First-principles data

## ordered Mg₀.₂Zn₀.₈Se [No. 82], temperature: 600, bands: hse06, carriers: electrons, doping: 19
phonons at Γ and the response to a field (r²SCAN+rVV10) results
DC dielectric constant specified in the AMSET settings: 8.7
ħω_po: 33 meV